Simulation summary

- monoclinic SiGe5P8 (space group Cc, monoclinic): HSE06 theoretical E_gap 1.2 eV